First-principles data

Within r2SCAN meta-GGA, BaRhIn (space group P2<sub>1</sub>/c) is found to have a calculated energy band gap of 0.00 eV. Within r2SCAN+rVV10, Fm-3m TiC(100) on Fm-3m LaP(100) (remark: this method failed a lab check: work of separation) is found to have an interface separation energy of 1.26 J/m2. Na<sub>3</sub>Tl<sub>3</sub>CoO<sub>8</sub> (space group R-3m) was studied in r2SCAN meta-GGA, where its E<sub>VBM</sub> − E<sub>VBM</sub>(opposite spin) equals 0.24 eV and its opposite-spin CBM relative to the overall CBM equals 0.73 eV. La<sub>4</sub>Bi<sub>4</sub>O<sub>3</sub>S<sub>8</sub>F (space group I-42m) was studied in r2SCAN+rVV10, where its λ<sub>dip</sub> (reflectance) equals 490 nm and its minimum reflectance of the dip equals 33 %. Ni<sub>2</sub>CoSe<sub>4</sub> (space group C2/m) was studied in r2SCAN meta-GGA, where its worst-axis resistivity scaling figure of merit ρ<sub>0</sub> × λ equals 48.4 ×10⁻¹⁶ Ω m². Within r2SCAN meta-GGA, Ce<sub>2</sub>Rh<sub>2</sub>Ga (space group P-1) is found to have an average volume per atom of 20.4 Å³ per atom. C9H7AgBF4N7 (space group P21/m) was studied in r2SCAN+rVV10, where its ΔE<sub>hull</sub> equals 246 meV atom⁻¹, its E<sub>coh</sub> per atom equals 5.04 eV atom⁻¹ and its theoretical density equals 2.26 g/cm3. The (001) surface of Ti<sub>6</sub>C<sub>3</sub>N<sub>2</sub> (space group C2/m) (terminated by a half-occupied layer of N over 3 Ti) was studied in r2SCAN meta-GGA, where its surface energy per unit area equals 2.87 J/m2.